Computed values

C₃H₈CaNO₇P [P2₁, monoclinic], holes
functional: r2SCAN+SOC
remark: The holes are so heavy that they may hop rather than move in bands, which the calculation assumes
Seebeck coefficient at 600 K and a carrier concentration of 1e+18 cm⁻³: 788 uV/K
Seebeck coefficient at 600 K and a carrier concentration of 1e+19 cm⁻³: 589 uV/K
Seebeck coefficient at 600 K and a carrier concentration of 1e+20 cm⁻³: 390 uV/K
Seebeck coefficient at 600 K and a carrier concentration of 1e+21 cm⁻³: 188 uV/K

InTe [R3̄m, rhombohedral], holes
functional: r2SCAN+SOC
remark: The undoped crystal's own electrons and holes change the coefficient by 10 μV/K or more up to 10¹⁸ per cm³ at 600 K and up to 10¹⁹ at 900 K, and the second set's often at heavier doping and lower temperature too. Those values hang on the gap, and on giving electrons and holes the same relaxation time. r2SCAN usually makes a gap too narrow. HSE06 gives these bands a gap of 0.84 eV
Seebeck coefficient at 600 K and a carrier concentration of 1e+18 cm⁻³: 432 uV/K
Seebeck coefficient at 600 K and a carrier concentration of 1e+19 cm⁻³: 261 uV/K
Seebeck coefficient at 600 K and a carrier concentration of 1e+20 cm⁻³: 105 uV/K

ilmenite-type MgSnO₃, holes
functional: HSE06+SOC
Seebeck coefficient at 600 K and a carrier concentration of 1e+18 cm⁻³: 838 uV/K
Seebeck coefficient at 600 K and a carrier concentration of 1e+19 cm⁻³: 640 uV/K
Seebeck coefficient at 600 K and a carrier concentration of 1e+20 cm⁻³: 442 uV/K
Seebeck coefficient at 600 K and a carrier concentration of 1e+21 cm⁻³: 248 uV/K

Sr₂MgBiSb [Cmc2₁, orthorhombic], electrons
functional: r2SCAN+SOC
remark: The undoped crystal's own electrons and holes change the coefficient by 10 μV/K or more up to 10¹⁸ per cm³ at 900 K, and the second set's often at heavier doping and lower temperature too. Those values hang on the gap, and on giving electrons and holes the same relaxation time. r2SCAN usually makes a gap too narrow. HSE06 gives these bands a gap of 0.88 eV
Seebeck coefficient at 600 K and a carrier concentration of 1e+18 cm⁻³: -474 uV/K
Seebeck coefficient at 600 K and a carrier concentration of 1e+19 cm⁻³: -280 uV/K
Seebeck coefficient at 600 K and a carrier concentration of 1e+20 cm⁻³: -114 uV/K
Seebeck coefficient at 600 K and a carrier concentration of 1e+21 cm⁻³: -54 uV/K

La₂Ag₂O₂SeS [P4mm, tetragonal], holes
functional: r2SCAN+SOC
Seebeck coefficient at 600 K and a carrier concentration of 1e+18 cm⁻³: 618 uV/K
Seebeck coefficient at 600 K and a carrier concentration of 1e+19 cm⁻³: 421 uV/K
Seebeck coefficient at 600 K and a carrier concentration of 1e+20 cm⁻³: 238 uV/K
Seebeck coefficient at 600 K and a carrier concentration of 1e+21 cm⁻³: 95 uV/K

Mg₃SeS₂ [Immm, orthorhombic], holes
functional: r2SCAN+SOC
Seebeck coefficient at 600 K and a carrier concentration of 1e+18 cm⁻³: 664 uV/K
Seebeck coefficient at 600 K and a carrier concentration of 1e+19 cm⁻³: 466 uV/K
Seebeck coefficient at 600 K and a carrier concentration of 1e+20 cm⁻³: 270 uV/K
Seebeck coefficient at 600 K and a carrier concentration of 1e+21 cm⁻³: 108 uV/K

CaCdSn [P6̄2m, hexagonal], holes
functional: r2SCAN+SOC
remark: The undoped crystal's own electrons and holes change the coefficient by 10 μV/K or more up to 10²⁰ per cm³ at 300 K, up to 10²⁰ at 600 K and up to 10²⁰ at 900 K, and the second set's often at heavier doping and lower temperature too. Those values, of which some even have their sign reversed, hang on the overlap, and on giving electrons and holes the same relaxation time. r2SCAN can close a real gap. HSE06 gives these bands no gap
Seebeck coefficient at 600 K and a carrier concentration of 1e+18 cm⁻³: -79 uV/K
Seebeck coefficient at 600 K and a carrier concentration of 1e+19 cm⁻³: -78 uV/K
Seebeck coefficient at 600 K and a carrier concentration of 1e+20 cm⁻³: -64 uV/K
Seebeck coefficient at 600 K and a carrier concentration of 1e+21 cm⁻³: 41 uV/K

ScSi4B18C [C2/m], holes
functional: r2SCAN+SOC
remark: The undoped crystal's own electrons and holes change the coefficient by 10 μV/K or more up to 10¹⁸ per cm³ at 900 K, and the second set's often at heavier doping and lower temperature too. Those values hang on the gap, and on giving electrons and holes the same relaxation time. r2SCAN usually makes a gap too narrow
Seebeck coefficient at 600 K and a carrier concentration of 1e+18 cm⁻³: 687 uV/K
Seebeck coefficient at 600 K and a carrier concentration of 1e+19 cm⁻³: 489 uV/K
Seebeck coefficient at 600 K and a carrier concentration of 1e+20 cm⁻³: 295 uV/K
Seebeck coefficient at 600 K and a carrier concentration of 1e+21 cm⁻³: 117 uV/K

cristobalite-type BAsO₄ [I4̄, tetragonal], electrons
functional: HSE06+SOC
Seebeck coefficient at 600 K and a carrier concentration of 1e+18 cm⁻³: -525 uV/K
Seebeck coefficient at 600 K and a carrier concentration of 1e+19 cm⁻³: -329 uV/K
Seebeck coefficient at 600 K and a carrier concentration of 1e+20 cm⁻³: -148 uV/K
Seebeck coefficient at 600 K and a carrier concentration of 1e+21 cm⁻³: -41 uV/K

LiGaCl4 [P21/c], electrons
functional: r2SCAN+SOC
Seebeck coefficient at 600 K and a carrier concentration of 1e+18 cm⁻³: -542 uV/K
Seebeck coefficient at 600 K and a carrier concentration of 1e+19 cm⁻³: -345 uV/K
Seebeck coefficient at 600 K and a carrier concentration of 1e+20 cm⁻³: -162 uV/K
Seebeck coefficient at 600 K and a carrier concentration of 1e+21 cm⁻³: -49 uV/K

Cu₂ZrTe₃ [C2/m, monoclinic], electrons
functional: r2SCAN+SOC
remark: The undoped crystal's own electrons and holes change the coefficient by 10 μV/K or more up to 10²⁰ per cm³ at 300 K, up to 10²⁰ at 600 K and up to 10²⁰ at 900 K, and the second set's often at heavier doping and lower temperature too. Those values hang on the overlap, and on giving electrons and holes the same relaxation time. r2SCAN can close a real gap. HSE06 gives these bands a gap of 0.19 eV
Seebeck coefficient at 600 K and a carrier concentration of 1e+18 cm⁻³: -9 uV/K
Seebeck coefficient at 600 K and a carrier concentration of 1e+19 cm⁻³: -17 uV/K
Seebeck coefficient at 600 K and a carrier concentration of 1e+20 cm⁻³: -79 uV/K
Seebeck coefficient at 600 K and a carrier concentration of 1e+21 cm⁻³: -41 uV/K

BeCdSn2As4 [I-4], holes
functional: r2SCAN+SOC
remark: The undoped crystal's own electrons and holes change the coefficient by 10 μV/K or more up to 10¹⁸ per cm³ at 600 K and up to 10¹⁹ at 900 K, and the second set's often at heavier doping and lower temperature too. Those values, of which some even have their sign reversed, hang on the gap, and on giving electrons and holes the same relaxation time. r2SCAN usually makes a gap too narrow. HSE06 gives these bands a gap of 0.77 eV
Seebeck coefficient at 600 K and a carrier concentration of 1e+18 cm⁻³: 468 uV/K
Seebeck coefficient at 600 K and a carrier concentration of 1e+19 cm⁻³: 341 uV/K
Seebeck coefficient at 600 K and a carrier concentration of 1e+20 cm⁻³: 180 uV/K
Seebeck coefficient at 600 K and a carrier concentration of 1e+21 cm⁻³: 77 uV/K

Ag₉BS₆ [P1, triclinic], electrons
functional: HSE06+SOC
Seebeck coefficient at 600 K and a carrier concentration of 1e+18 cm⁻³: -373 uV/K
Seebeck coefficient at 600 K and a carrier concentration of 1e+19 cm⁻³: -187 uV/K
Seebeck coefficient at 600 K and a carrier concentration of 1e+20 cm⁻³: -59 uV/K

AgSb(PO₄)₂ [P3̄, trigonal], electrons
functional: r2SCAN+SOC
Seebeck coefficient at 600 K and a carrier concentration of 1e+18 cm⁻³: -506 uV/K
Seebeck coefficient at 600 K and a carrier concentration of 1e+19 cm⁻³: -310 uV/K
Seebeck coefficient at 600 K and a carrier concentration of 1e+20 cm⁻³: -134 uV/K

kesterite Cu₂MgSnSe₄, holes
functional: r2SCAN+SOC
remark: The undoped crystal's own electrons and holes change the coefficient by 10 μV/K or more up to 10¹⁸ per cm³ at 300 K, up to 10¹⁹ at 600 K and up to 10²⁰ at 900 K, and the second set's often at heavier doping and lower temperature too. Those values, of which some even have their sign reversed, hang on the gap, and on giving electrons and holes the same relaxation time. r2SCAN usually makes a gap too narrow. HSE06 gives these bands a gap of 0.93 eV
Seebeck coefficient at 600 K and a carrier concentration of 1e+18 cm⁻³: -118 uV/K
Seebeck coefficient at 600 K and a carrier concentration of 1e+19 cm⁻³: 315 uV/K
Seebeck coefficient at 600 K and a carrier concentration of 1e+20 cm⁻³: 298 uV/K
Seebeck coefficient at 600 K and a carrier concentration of 1e+21 cm⁻³: 137 uV/K

YTa₃N₆ [P2₁/m, monoclinic], electrons
functional: r2SCAN+SOC
remark: The undoped crystal's own electrons and holes change the coefficient by 10 μV/K or more up to 10¹⁸ per cm³ at 900 K, and the second set's often at heavier doping and lower temperature too. Those values hang on the gap, and on giving electrons and holes the same relaxation time. r2SCAN usually makes a gap too narrow. HSE06 gives these bands a gap of 1.29 eV
Seebeck coefficient at 600 K and a carrier concentration of 1e+18 cm⁻³: -570 uV/K
Seebeck coefficient at 600 K and a carrier concentration of 1e+19 cm⁻³: -374 uV/K
Seebeck coefficient at 600 K and a carrier concentration of 1e+20 cm⁻³: -184 uV/K
Seebeck coefficient at 600 K and a carrier concentration of 1e+21 cm⁻³: -37 uV/K

AuNb(PO₄)₂ [C2/m, monoclinic], holes
functional: r2SCAN+SOC
remark: The undoped crystal's own electrons and holes change the coefficient by 10 μV/K or more up to 10¹⁹ per cm³ at 900 K, and the second set's often at heavier doping and lower temperature too. Those values hang on the gap, and on giving electrons and holes the same relaxation time. r2SCAN usually makes a gap too narrow. HSE06 gives these bands a gap of 2.25 eV; The holes are so heavy that they may hop rather than move in bands, which the calculation assumes
Seebeck coefficient at 600 K and a carrier concentration of 1e+18 cm⁻³: 784 uV/K
Seebeck coefficient at 600 K and a carrier concentration of 1e+19 cm⁻³: 585 uV/K
Seebeck coefficient at 600 K and a carrier concentration of 1e+20 cm⁻³: 386 uV/K
Seebeck coefficient at 600 K and a carrier concentration of 1e+21 cm⁻³: 182 uV/K

Bi₃In₃S₈ [R3̄m, rhombohedral], holes
functional: HSE06+SOC
Seebeck coefficient at 600 K and a carrier concentration of 1e+18 cm⁻³: -7 uV/K
Seebeck coefficient at 600 K and a carrier concentration of 1e+19 cm⁻³: -7 uV/K
Seebeck coefficient at 600 K and a carrier concentration of 1e+20 cm⁻³: -7 uV/K
Seebeck coefficient at 600 K and a carrier concentration of 1e+21 cm⁻³: -9 uV/K

Ba₃ZnNb₂O₉ [P3̄m1, trigonal], holes
functional: r2SCAN+SOC
Seebeck coefficient at 600 K and a carrier concentration of 1e+18 cm⁻³: 840 uV/K
Seebeck coefficient at 600 K and a carrier concentration of 1e+19 cm⁻³: 641 uV/K
Seebeck coefficient at 600 K and a carrier concentration of 1e+20 cm⁻³: 444 uV/K
Seebeck coefficient at 600 K and a carrier concentration of 1e+21 cm⁻³: 251 uV/K

CaGa₂P₂ [P6₃/mmc, hexagonal], holes
functional: HSE06+SOC
Seebeck coefficient at 600 K and a carrier concentration of 1e+18 cm⁻³: 404 uV/K
Seebeck coefficient at 600 K and a carrier concentration of 1e+19 cm⁻³: 215 uV/K
Seebeck coefficient at 600 K and a carrier concentration of 1e+20 cm⁻³: 74 uV/K

BiScO₃ [Pnma, orthorhombic], holes
functional: HSE06+SOC
Seebeck coefficient at 600 K and a carrier concentration of 1e+18 cm⁻³: 769 uV/K
Seebeck coefficient at 600 K and a carrier concentration of 1e+19 cm⁻³: 571 uV/K
Seebeck coefficient at 600 K and a carrier concentration of 1e+20 cm⁻³: 373 uV/K
Seebeck coefficient at 600 K and a carrier concentration of 1e+21 cm⁻³: 178 uV/K

LaYO₃ [Ibca, orthorhombic], holes
functional: r2SCAN+SOC
remark: The holes are so heavy that they may hop rather than move in bands, which the calculation assumes
Seebeck coefficient at 600 K and a carrier concentration of 1e+18 cm⁻³: 800 uV/K
Seebeck coefficient at 600 K and a carrier concentration of 1e+19 cm⁻³: 602 uV/K
Seebeck coefficient at 600 K and a carrier concentration of 1e+20 cm⁻³: 404 uV/K
Seebeck coefficient at 600 K and a carrier concentration of 1e+21 cm⁻³: 210 uV/K

BiInS₃ [Pnma, orthorhombic], electrons
functional: HSE06+SOC
Seebeck coefficient at 600 K and a carrier concentration of 1e+18 cm⁻³: -520 uV/K
Seebeck coefficient at 600 K and a carrier concentration of 1e+19 cm⁻³: -324 uV/K
Seebeck coefficient at 600 K and a carrier concentration of 1e+20 cm⁻³: -145 uV/K
Seebeck coefficient at 600 K and a carrier concentration of 1e+21 cm⁻³: -39 uV/K

HfTi₂Pd₄Sb₄ [I4̄2m, tetragonal], electrons
functional: r2SCAN+SOC
remark: The undoped crystal's own electrons and holes change the coefficient by 10 μV/K or more up to 10¹⁸ per cm³ at 600 K and up to 10¹⁹ at 900 K, and the second set's often at heavier doping and lower temperature too. Those values, of which some even have their sign reversed, hang on the gap, and on giving electrons and holes the same relaxation time
Seebeck coefficient at 600 K and a carrier concentration of 1e+18 cm⁻³: -597 uV/K
Seebeck coefficient at 600 K and a carrier concentration of 1e+19 cm⁻³: -529 uV/K
Seebeck coefficient at 600 K and a carrier concentration of 1e+20 cm⁻³: -335 uV/K
Seebeck coefficient at 600 K and a carrier concentration of 1e+21 cm⁻³: -153 uV/K